Calculated properties

With PBEsol, we obtain for V6MoFe (No. 200) a cell volume (Z = 1) of 104.4 Å³. With PBE, we obtain for Al2PAs (No. 160) a cell volume (hexagonal axes, 12 atoms) of 265.9 Å³ and a volume per atom of 22.16 Å³. With HSE06, we obtain for Ti7W6O30 (No. 143) a cell volume (43 atoms) of 532.6 Å³. Calculations on β-iron disilicide with MACE-MPA-0 (machine-learned potential) yield a cell volume of 603.7 Å³, a number of atoms in the cell of 48 and a volume per atom of 12.58 Å³. Calculations on PdAu3Cu2In3 (No. 189) with r2SCAN yield a cell volume (Z = 1) of 155.4 Å³. With r2SCAN, we obtain for Y2Si5 (No. 189) a cell volume of 409.5 Å³, a number of formula units Z of 3 and a volume per atom of 19.50 Å³. With r²SCAN+U, we obtain for La2CoPtO6 (No. 14) a cell volume (20 atoms) of 252.6 Å³ and a volume per atom of 12.63 Å³. With PBEsol, we obtain for Co8Ni (I4/mmm) a cell volume of 187.3 Å³ and a number of formula units Z of 2. With PBE, we obtain for LuBi2O4Cl (No. 123) a cell volume of 134.4 Å³ and a number of atoms in the cell of 8. With PBEsol, we obtain for Pb3HfTi2O9 (No. 123) a cell volume of 190.5 Å³ and a number of formula units Z of 1. Calculations on Li2Tl2STeSe2 (No. 1) with r2SCAN yield a cell volume of 223.6 Å³ and a number of formula units Z of 1. Calculations on lithium tetrathiophosphate (Li3PS4) (No. 186) with r2SCAN yield a cell volume of 316.2 Å³ and a number of atoms in the cell of 16. Calculations on FeGa5 (I4/mcm) with PET-OMat-S (machine-learned potential) yield a cell volume (24 atoms) of 390.6 Å³. Calculations on InAl2GaSb3As (No. 6) with PBEsol yield a cell volume of 229.9 Å³ and a number of atoms in the cell of 8. With rev-vdW-DF2, we obtain for antiperovskite Y3TlC a cell volume (Z = 1) of 117.4 Å³. Calculations on In2Al2AsSb3 (P3m1) with r2SCAN yield a cell volume of 244.2 Å³ and a number of atoms in the cell of 8.